First-principles data

Crystal, Space group, Functional, Result
orthorhombic InAu3Sr4, #25, DFT-r2SCAN, resistivity times mean free path along worst axis 40.8 ×10⁻¹⁶ Ω m²
orthorhombic Au2RhMg5, #55, DFT-r2SCAN, resistivity times mean free path along worst axis 21.5 ×10⁻¹⁶ Ω m²
rhombohedral Zn5Cu12Ba2, #166, DFT-r2SCAN, resistivity times mean free path along worst axis 14.5 ×10⁻¹⁶ Ω m²
monoclinic In5Mg6Sb, #10, DFT-r2SCAN, resistivity times mean free path along worst axis 12.6 ×10⁻¹⁶ Ω m²
tetragonal Au2MnMg, #123, DFT-r2SCAN, resistivity times mean free path along worst axis 10.2 ×10⁻¹⁶ Ω m²; spin polarisation of current 15 %
monoclinic BiPd6Ba2, #12, DFT-r2SCAN, resistivity times mean free path along worst axis 26.4 ×10⁻¹⁶ Ω m²
orthorhombic SnIn3Mg2, #69, DFT-r2SCAN, resistivity times mean free path along worst axis 17.1 ×10⁻¹⁶ Ω m²
hexagonal In2CuZr6, #189, DFT-r2SCAN, resistivity times mean free path along worst axis 35.1 ×10⁻¹⁶ Ω m²